DFT-PBE gives marcasite-type FeP2 [Pnnm] a cell volume V (6 atoms) of 76.12 Å³ and a volume per atom of 12.69 Å³.